| formula | space group | case | theory | remark | result | experimental value |
|---|---|---|---|---|---|---|
| La2Sc4Ge3O2 | I4/mmm | - | r²SCAN | - | unscreened Drude plasma energy 1.94 eV; minimum unscreened ħω_p over polarizations 1.26 eV; lowest plasmon frequency 14.30 eV; solar absorptance of an opaque sample 58 %; visible transmittance T_vis at a film thickness of 10 nm 33 %; hyperbolic bandwidth 0.00 eV | - |
| monoclinic Mg2RuGe2 | C2/m | - | r²SCAN | - | absorption cross section per unit volume of a small sphere in water from 400 to 700 nm 14 μm²/μm³; absorption cross section per unit volume of a small sphere in water from 700 to 1350 nm 7.0 μm²/μm³ | - |
| tetragonal PbCd4O5 | I4/m | - | r²SCAN | - | splitting of the top two valence bands 1.47 eV | - |
| (100) monoclinic Cu2InAlS2Se2 surface | C2 | 8.3 Å thick layer | r²SCAN | - | surface electron affinity 3.81 eV | - |
| Sr3BaS4 | Pm-3m | - | rev-vdW-DF2 | - | lowest q = 0 optical phonon frequency ν_opt (minus sign if imaginary) 71.63 cm⁻¹ | - |
| monoclinic C4H8F2O6Pb2S2 | C2/c | - | r2SCAN+rVV10 | - | elastic stiffness constant C44 13.2 GPa; elastic stiffness constant C55 9.8 GPa; elastic stiffness constant C66 17.0 GPa; elastic stiffness constant C15 11.6 GPa; elastic stiffness constant C25 6.0 GPa; elastic stiffness constant C35 2.7 GPa | - |
| PrIn2Sn | P4/mmm | - | r²SCAN | - | E_f -0.57 eV per atom | - |
| rhombohedral Fe6Pd12Pt | R-3 | - | r²SCAN | - | minimum iron–palladium bond distance d_min 2.63 Å; minimum palladium–platinum bond distance d_min 2.77 Å | - |
| hexagonal Ca2PtAuP2 | P-6m2 | biaxially strained by +4.5% in the (001) plane | GGA-PBEsol | - | lowest q = 0 optical phonon frequency ν_opt (minus sign if imaginary) 41.33 cm⁻¹ | - |
| cubic BeSe (100) covered by cubic AlAs (110) | - | - | r2SCAN+rVV10 with HSE06 band edges | - | Ev(film) - Ev(substrate) 0.821 eV; Ec(film) - Ec(substrate) -0.535 eV | - |
| monoclinic Sc4CPS2 | P2/m | - | r²SCAN | - | V/N 16.8 Å^3/atom | - |
| HoCrTeO6 | P-31c | - | r2SCAN+U and HSE06 | - | max. polar LO freq. 749 cm⁻¹ | - |
| tetragonal LaRhAuAl2 | P4/nmm | - | r²SCAN | - | unscreened Drude plasma energy 3.82 eV; minimum unscreened ħω_p over polarizations 3.18 eV; lowest plasmon frequency 13.27 eV; plasmonic quality factor −ε1/ε2 at 633 nm 0.13; solar absorptance of an opaque sample 41 %; visible transmittance T_vis at a film thickness of 10 nm 27 % | - |
| Ca2Cu3 | Immm | - | r²SCAN | - | mean Bader atomic volume of calcium 15.2 Å^3; mean Bader atomic volume of copper 22.9 Å^3 | - |
| tetragonal Y2Pt3AuSi4 | P-4m2 | - | r²SCAN | - | elastic stiffness constant C11 239 GPa; elastic stiffness constant C12 95.7 GPa; elastic stiffness constant C13 133 GPa; elastic stiffness constant C33 240 GPa; elastic stiffness constant C44 64.1 GPa; elastic stiffness constant C66 36.1 GPa | - |
| SrCrCmZrO6 | R3m | - | r2SCAN+U | - | electron DOS effective mass 33 m_e; Nc at 300 K 4.8e+21 cm^-3; energy difference from the first conduction band to the next with the same spin 0.11 eV; mh 5.1 m_e; hole DOS effective mass 9.0 m_e; VB effective density of states at 300 K 6.8e+20 cm^-3 | - |
| tetragonal AgGaSe2 (silver gallium selenide) | P-4m2 | - | r2SCAN+rVV10 and r2SCAN | - | Froehlich coupling parameter of the electron polaron 0.181; electron-polaron binding energy Eb 4.8 meV; e⁻ polaron eff. mass 0.073 m_e; Fröhlich electron-phonon coupling parameter for holes 0.498; hole-polaron binding energy Eb 13 meV; hole-polaron mass m_pol 0.71 m_e | - |
| Rh3IrPt4 | I4/mmm | - | r²SCAN | - | electronic density of states N(EF) with SO coupling 1.40 per eV per atom; E_coh (SOC) 5.34 eV per atom | - |
| MgFe3O4 | Pm-3m | spins up-up-down | GGA-PBEsol | - | DOS within ~0.2 eV of EF 1.232 states/eV per atom; spin polarization near the Fermi level -7.93 %; largest atomic spin magnetic moment 3.523 μB | - |
| hexagonal Al3BC3 | P6_3/mmc | - | r2SCAN+rVV10 | - | bulk modulus K 161 GPa | Al3BC3 (phase not stated): bulk modulus 123 GPa (ceramic) |
| wurtzite gallium antimonide | - | substitutional zinc on the gallium site, optimal growth conditions for forming the defect | r2SCAN+rVV10 with HSE06 band edges | - | defect formation energy with EF halfway between the VBM and CBM -0.25 eV | - |
| tetragonal ordered Sr1.5Ca0.5Li | P4/mmm | - | GGA-PBEsol | - | resistivity–mean free path product in the basal plane 19.73 10⁻¹⁶ Ω m²; out-of-plane (c-axis) ρλ product 17.50 10⁻¹⁶ Ω m²; νH 0.250; longitudinal acoustic velocity (polycrystalline average) 3.367 km s⁻¹; vt (polycrystal) 1.945 km s⁻¹; ΘD (elastic) 188.1 K | - |
| monoclinic GaTeI7 | Pc | - | r2SCAN+SOC | - | energy separation of the spin-split valence bands 56 meV; valence-band spin-splitting coefficient α 0.42 eV Å; conduction-band spin splitting 72 meV | - |
| orthorhombic BiPO4 (bismuth phosphate) | Pmn2_1 | - | r²SCAN | - | E above hull 29 meV per atom; E_coh 4.90 eV per atom; ρ 6.24 g cm⁻³; DFT+SOC formation energy -1.967 eV per atom | BiPO4 (P21/m): density 6.323 g/cm³; BiPO4 (monoclinic, P21/c): formation enthalpy -1173 kJ/mol |
| Mg5ZnCl12 | C2/m | - | r2SCAN+rVV10 | - | CBM effective mass 1.10 m_e | - |
| cubic Zn2Si | Fm-3m | biaxially strained by +2% in the (001) plane | r²SCAN | - | ρ 5.226 g cm⁻³; mean NN distance 2.541 Å; shortest Zn nearest-neighbour distance 2.541 Å; longest Zn bond length in the first coordination shell 2.541 Å; out-of-plane strain normal to (001) -2.544 % | - |
| orthorhombic PrRuSn | Pnma | - | r²SCAN | - | G 40.0 GPa; E-modulus 106 GPa; lateral contraction ratio ν 0.32; ρ 8.71 g cm⁻³; bulk modulus 100 GPa; Ranganathan–Ostoja-Starzewski anisotropy index 0.37 | - |
| Rh2AgSi | P4/mmm | - | GGA-PBEsol | - | lowest q = 0 optical phonon frequency ν_opt (minus sign if imaginary) 99.64 cm⁻¹ | - |
| cubic Zr3GeO8 | P-43m | - | r²SCAN | without LO-TO splitting | top zone-centre optical mode 755 cm⁻¹ | - |
| trigonal Ba3Al2MoO8 | P-3m1 | - | r2SCAN+U | - | V/N 14.7 Å^3/atom | - |
| monoclinic Na2AuCoO4 | Cm | - | AM05+U | - | net magnetization 0.00 μB/atom | - |
| cristobalite-type boron phosphate | - | - | r²SCAN | - | E_f -2.48 eV per atom | - |